Simulation summary

With r2SCAN, we obtain for Fe3SnGe (R-3m) (remark: doubtful) a unit cell volume (hexagonal axes, 30 atoms) of 458.4 Å³.
With SevenNet-0 (machine-learned potential), we obtain for Sn3GeSi2N8 (Pm) a unit cell volume (14 atoms) of 194.6 Å³ and a volume per atom of 13.90 Å³.
With PBEsol, we obtain for K3LiO2 (Ibam) a unit cell volume of 464.4 Å³ and a number of formula units Z of 4.
Calculations on ZnCr2F12 (P-1) with r2SCAN+U+rVV10 yield a unit cell volume (15 atoms) of 176.1 Å³ and a volume per atom of 11.74 Å³.
With optB88-vdW, we obtain for LiAlO2 (P3m1) a unit cell volume of 41.27 Å³ and a number of formula units Z of 1.
With PBE, we obtain for LaNiSn (Pnma) a unit cell volume (12 atoms) of 271.3 Å³.
With HSE06, we obtain for BeZn3S3Te (P3m1) a unit cell volume (8 atoms) of 165.3 Å³.
With GAM, we obtain for In5As4Sb (R3m) a unit cell volume (hexagonal axes) of 974.7 Å³, a number of atoms in the cell of 30 and a volume per atom of 32.49 Å³.
With r2SCAN, we obtain for NbVRh2In (I4mm) a unit cell volume (10 atoms) of 158.5 Å³.
With r2SCAN+U, we obtain for Sr8MgV3O16 (C2/m) a unit cell volume (56 atoms) of 743.1 Å³.
Calculations on BaPtSb (P63/mmc) with r2SCAN+rVV10 yield a unit cell volume of 176.1 Å³ and a number of atoms in the cell of 6.
Calculations on Zr2GaSn (P21/m) with r2SCAN yield a unit cell volume of 168.6 Å³ and a number of atoms in the cell of 8.
Calculations on La2ScFeO6 (P4/mmm) with PET-OMat-S (machine-learned potential) yield a unit cell volume of 129.0 Å³ and a number of formula units Z of 1.
With PET-OMAD-S (machine-learned potential), we obtain for NbP2 (C2/m) a unit cell volume of 187.7 Å³ and a number of formula units Z of 4.
Calculations on BaGe6 (Cmcm) with r2SCAN yield a unit cell volume of 672.2 Å³, a number of formula units Z of 4 and a volume per atom of 24.01 Å³.
Calculations on TiWFe4 (F-43m) with r2SCAN yield a unit cell volume of 310.3 Å³ and a number of atoms in the cell of 24.
Calculations on γ-germanium nitride (Fd-3m) with PBEsol yield a unit cell volume (56 atoms) of 557.4 Å³.
Calculations on Co3NiPt5 (I4mm) with r2SCAN yield a unit cell volume (18 atoms) of 243.2 Å³.
Calculations on Fr2AgYBr2Cl4 (I4/mmm) with optB86b-vdW yield a unit cell volume (Z = 2) of 640.9 Å³.
With PBEsol, we obtain for Hf3Ni2IrCu3Al3 (Imm2) a unit cell volume of 345.1 Å³, a number of atoms in the cell of 24 and a volume per atom of 14.38 Å³.
With PBEsol, we obtain for Lu4Ti2MgZnN2 (I4/mmm) a unit cell volume of 353.2 Å³ and a number of atoms in the cell of 20.
Calculations on rock-salt scandium monosulfide (Fm-3m) with PW91 yield a unit cell volume of 142.6 Å³ and a number of formula units Z of 4.
With r2SCAN, we obtain for VNi5Cu2 (I4/mmm) a unit cell volume of 173.8 Å³, a number of atoms in the cell of 16 and a volume per atom of 10.86 Å³.
With r2SCAN, we obtain for InGe (F-43m) a unit cell volume of 231.8 Å³ and a number of atoms in the cell of 8.
Calculations on ZnInGaSe3Te (P1) with PBEsol yield a unit cell volume (7 atoms) of 187.8 Å³.
Calculations on In4Al2P3Sb3 (P3m1) with PBE yield a unit cell volume (12 atoms) of 353.2 Å³.
With PET-MAD-S 1.6 (machine-learned potential), we obtain for AgCuCl2 (R-3m) a unit cell volume (hexagonal axes) of 223.3 Å³ and a number of formula units Z of 3.
With r2SCAN, we obtain for Mg2Ag7Sn2Bi (Cmmm) a unit cell volume (Z = 2) of 495.1 Å³.
Calculations on KAsS2 (Cc) with r2SCAN+rVV10 yield a unit cell volume (16 atoms) of 447.5 Å³.
Calculations on CaNi2RuGa4 (R-3m) with r2SCAN yield a unit cell volume (hexagonal axes, Z = 3) of 388.1 Å³.
Calculations on C34H54Se2 (P-1) with rVV10 yield a unit cell volume of 734.9 Å³ and a number of formula units Z of 1.
With r2SCAN+rVV10, we obtain for CuC8H16S4I (I4) a unit cell volume of 638.4 Å³, a number of atoms in the cell of 60 and a volume per atom of 10.64 Å³.